Calculated properties

hexagonal ZnSb (zinc monoantimonide) in P6/mmm; DFT (r2SCAN); unit cell volume (2 atoms): 46.97 Å³